formula  symmetry  functional  total magnetic moment [μB/formula unit]
ZrSeS2  Pm  r2SCAN+rVV10  0.00